First-principles data

Within r²SCAN, ScAg2Bi (P4/mmm) is found to have a plasma frequency of 4.07 eV, a rms Fermi velocity of 6.86 ×10⁵ m/s, a resistivity times mean free path of 21.6 ×10⁻¹⁶ Ω m², a lowest plasma frequency of 3.05 eV, a highest plasma frequency of 4.49 eV and a resistivity times mean free path along best axis of 18.4 ×10⁻¹⁶ Ω m².

Within r²SCAN, tetragonal ordered Ba0.5Ca0.5Te (P4/mmm) (remark: doubtful: two programs disagree under PBEsol) is found to have a mean lattice thermal conductivity at 300 K of 2.281 W/(m K), a lattice thermal conductivity across the c axis at 300 K of 2.369 W/(m K), a lattice thermal conductivity along the c axis at 300 K of 2.106 W/(m K) and a mean lattice thermal conductivity at 300 K with a single isotope of each element of 2.295 W/(m K).

Within HSE06+D3, hexagonal RnF2 (P6_3/mmc) is found to have a net magnetic moment of 0.00 μB per atom.

tetragonal SrMg2InZn (I4mm) was studied in GGA-PBEsol, where its elastic constant C33 equals 60.09 GPa, its elastic constant C44 equals 27.48 GPa, its Drude plasma energy (mean over directions) equals 5.974 eV, its Drude plasma energy (in the basal plane) equals 6.045 eV, its Drude plasma energy (along c) equals 5.830 eV and its resistivity times mean free path, ρλ (mean over directions) equals 10.73 10⁻¹⁶ Ω m².

trigonal Mg2CdZn3Te6 (P3m1) was studied in GGA-PBEsol, where its lowest optical phonon at the zone centre (negative if imaginary) equals 20.58 cm⁻¹.

orthorhombic KAsO3 (P2_12_12_1) was studied in r²SCAN, where its field gradient Vzz (K) equals -1.36 ×10²¹ V/m², its field gradient's asymmetry (K) equals 0.71, its quadrupole coupling size (K) equals 1.98 MHz, its highest NQR line (K) equals 1.07 MHz, its field gradient Vzz (As) equals -20.0 ×10²¹ V/m² and its field gradient's asymmetry (As) equals 0.57.

Electron transport in tetragonal YAgSe2 (P-42_1m) was studied in r2SCAN with spin–orbit coupling, where its highest power factor over relaxation time (300 K) equals 9.7 ×10¹⁰ W/(m K² s), its highest power factor over relaxation time (600 K) equals 34 ×10¹⁰ W/(m K² s) and its highest power factor over relaxation time (900 K) equals 61 ×10¹⁰ W/(m K² s).

monoclinic Be2Sn2PAs3 (C2) was studied in optB88-vdW, where its calculated band gap equals 0.77 eV.

rhombohedral ordered GaP0.8As0.2 (R3m) was studied in r2SCAN+SOC, where its mean electron effective mass equals 0.31 electron masses.

Within r²SCAN, AuCu3-type YIn3 (Pm-3m) is found to have a calculated band gap of 0.00 eV. Experiment gives YIn3 (Pm-3m) a band gap of 0 eV (L1_2, a metal, no gap).

As replacing P in trigonal Mg3Pb3P2TeO14 (P321) (1 out of 4) was studied in MACE-MPA-0 (machine-learned potential), where its substitution energy equals 3.94 eV.

rhombohedral SrMg2Au4Al (R-3m) was studied in GGA-PBEsol, where its lowest optical phonon at the zone centre (negative if imaginary) equals 46.29 cm⁻¹.